First-principles data

| Formula | Symmetry | System | Theory | Remark | Result |
|---|---|---|---|---|---|
| RuPO4 | Cmcm | - | r2SCAN | - | K0 136 GPa |
| AsSF | P21/m | - | r²SCAN+rVV10 | - | hole effective mass mh* at 20° from the (001) normal 0.65 m₀; mh* (∥ b) 2.1 m₀; hole effective mass at 20 degrees from the crystallographic a direction 7.9 m₀ |
| CsNa2As | R-3m | - | PET-OMat-S (machine-learned potential) | - | elastic stiffness c44 3.70 GPa; Poisson's ratio (Voigt–Reuss–Hill average) 0.232; longitudinal wave speed cL in a polycrystal 2.704 km s⁻¹; speed of sound (shear waves, polycrystal) 1.597 km s⁻¹; Debye temperature from elastic constants 159.5 K |
| MoSi2(110)/Si(111) interface with Te substituted for Si | - | sheet concentration of 1.95×10¹⁴ atoms/cm² | r2SCAN | a lone dopant may differ; an idealized interface; this method failed its lab check | barrier height for electrons (ΦB,n) 0.20 eV; p-type SBH 0.58 eV |
| LiNiGeO4 | Imma | - | HSE06 | - | calculated minimum direct energy gap 2.43 eV |
| Pd7Ge | Fm-3m | - | r2SCAN | - | imaginary part of the interband dielectric function at 0.5 eV 107; imaginary part of the interband dielectric function at 0.75 eV 76; imaginary part of the interband dielectric function at 1 eV 55; imaginary part of the interband dielectric function at 1.25 eV 52; imaginary part of the interband dielectric function at 1.5 eV 35; imaginary part of the interband dielectric function at 2 eV 24 |
| K2Cu2TeO6 | C2/m | - | r2SCAN | - | conduction-band effective mass 20.00 m₀ |
| CeCr(BO3)2 | R-3 | - | r²SCAN+U | - | enthalpy of formation -3.0 eV/atom |
| Cu2MoS4 | P-42m | for T = 600 K | r²SCAN+rVV10 | - | κL,a 4.7 W m-1 K-1; lattice contribution to the b-axis thermal conductivity 4.7 W m-1 K-1; c-axis lattice thermal conductivity 0.83 W m-1 K-1 |
| Ba2PbO4(001)/cubic SrZrO3(100) interface | - | - | r²SCAN+rVV10 | - | work per unit area to separate the interface into two free surfaces 2.58 J/m²; minimum distance across the interface d_min 2.11 Å; interface dipole Δ -1.12 eV |
| molybdenite (MoS2) | P63/mmc | Mo-site Re, at the allowed chemical potentials that minimize its formation energy | r²SCAN+rVV10 with HSE06 band edges | further charges may be stable; The perfect crystal gains by a distortion that a defect or a carrier set off in another calculation, so it is probably unstable at 0 K, and these numbers are for the undistorted form | formation energy with the Fermi level at midgap 0.73 eV |
| LiBS3 | Pnma | - | r2SCAN | - | formation energy relative to the convex hull 33 meV atom⁻¹; cohesion energy 4.04 eV/atom; calculated density 2.35 g cm⁻³ |